{"compound": "La10Ge3Bi3", "space_group": "P-62m", "method": "r²SCAN", "number of interstitial electrons per formula unit": 0.43}
{"compound": "Ca2CoC", "space_group": "I-42d", "method": "r²SCAN", "number of interstitial electrons per formula unit": 0.04}
{"compound": "Nd3Ni6Si2", "space_group": "Im-3m", "method": "r²SCAN", "number of interstitial electrons per formula unit": 0.11}
{"compound": "Ba7BiS5", "space_group": "Cmcm", "method": "r2SCAN+rVV10", "number of interstitial electrons per formula unit": 0.14}
{"compound": "Ca7Pd3", "space_group": "P6_3mc", "method": "r²SCAN", "number of interstitial electrons per formula unit": 0.10}